R-3c Cr2O3(0001) on F-43m InP(111)B was studied in r2SCAN+rVV10 with HSE06 band edges, where its valence band discontinuity ΔEv (positive if higher in Cr₂O₃) equals -1.58 eV and its conduction band discontinuity ΔEc (positive if higher in Cr₂O₃) equals 1.59 eV.
cubic indium oxide (100) grown on cubic zinc thioaluminate (100) was studied in r2SCAN+rVV10 with HSE06 band edges, where its valence band discontinuity ΔEv (positive if higher in In₂O₃) equals -1.47 eV and its conduction band discontinuity ΔEc (positive if higher in In₂O₃) equals -2.28 eV.
Within r2SCAN+rVV10 with HSE06 band edges, orthorhombic lanthanum yttrium oxide (100) grown on cubic lutetium oxide (110) is found to have a valence band discontinuity ΔEv (positive if higher in LaYO₃) of 0.0597 eV and a conduction band discontinuity ΔEc (positive if higher in LaYO₃) of 0.700 eV.
monoclinic lead sesquioxide (100) grown on trigonal BaMg₂Sb₂(101̄1) was studied in r2SCAN+rVV10 with HSE06 band edges, where its valence band discontinuity ΔEv (positive if higher in Pb₂O₃) equals -1.88 eV and its conduction band discontinuity ΔEc (positive if higher in Pb₂O₃) equals -1.06 eV.
Within r2SCAN+rVV10 with HSE06 band edges, tetragonal HgCdTe₂(100) [zincblende (110)] grown on tetragonal platinum(II) sulfide (110) is found to have a valence band discontinuity ΔEv (positive if higher in HgCdTe₂) of 0.36 eV and a conduction band discontinuity ΔEc (positive if higher in HgCdTe₂) of -0.77 eV.
Within r2SCAN+rVV10 with HSE06 band edges, P4/nmm LaOF(100) on P-4m2 AlInAs2(100) [zincblende (110)] is found to have a valence band discontinuity ΔEv (positive if higher in LaOF) of -3.06 eV and a conduction band discontinuity ΔEc (positive if higher in LaOF) of 1.94 eV.
cubic indium arsenide (110) grown on cubic zinc rhodium oxide (110) was studied in r2SCAN+rVV10 with HSE06 band edges, where its valence band discontinuity ΔEv (positive if higher in InAs) equals 0.988 eV and its conduction band discontinuity ΔEc (positive if higher in InAs) equals -1.66 eV.
cubic sodium fluoride (100) grown on tetragonal zinc diphosphide (001) was studied in r2SCAN+rVV10 with HSE06 band edges, where its valence band discontinuity ΔEv (positive if higher in NaF) equals -4.45 eV and its conduction band discontinuity ΔEc (positive if higher in NaF) equals 2.26 eV.
Within r2SCAN+rVV10 with HSE06 band edges, orthorhombic silver metagermanate (010) grown on orthorhombic Cs₂P₃(001) is found to have a valence band discontinuity ΔEv (positive if higher in Ag₂GeO₃) of -1.32 eV and a conduction band discontinuity ΔEc (positive if higher in Ag₂GeO₃) of -1.47 eV.
Within r2SCAN+rVV10 with HSE06 band edges, I-42m Cu2CdGeTe4(103) on Pmn21 Cu2MgSiS4(010) is found to have a valence band discontinuity ΔEv (positive if higher in Cu₂CdGeTe₄) of 1.21 eV and a conduction band discontinuity ΔEc (positive if higher in Cu₂CdGeTe₄) of -1.38 eV.
cubic zinc sulfide (110) grown on tetragonal Ga₂AsP(100) [zincblende (110)], lattice match 3 was studied in r2SCAN+rVV10 (remark: this method missed its lab check), where its valence band discontinuity ΔEv (positive if higher in ZnS) equals -1.24 eV and its conduction band discontinuity ΔEc (positive if higher in ZnS) equals 0.08 eV.
Within r2SCAN+rVV10 with HSE06 band edges, cubic yttrium dititanate (110) grown on cubic cadmium sulfide (110) is found to have a valence band discontinuity ΔEv (positive if higher in Y₂Ti₂O₇) of -1.15 eV and a conduction band discontinuity ΔEc (positive if higher in Y₂Ti₂O₇) of 1.24 eV.